r2SCAN run on Ca3Au5Zn6 in Pmmn, orthorhombic finished: partial DOS of Ca 3d states at E_F per eV and Ca atom = 0.44, partial DOS of Au 5d states at E_F per eV and Au atom = 0.054, partial DOS of Zn 3d states at E_F per eV and Zn atom = 0.005
HSE06 run on Ba2AuScO6 in R-3m, rhombohedral finished: calculated band gap = 3.67 eV